| formula | space group | method | cell volume V (8 atoms) [Å³] | volume per atom [Å³] |
|---|---|---|---|---|
| Pt4SiGe3 | Pm | PBEsol | 127.0 | 15.88 |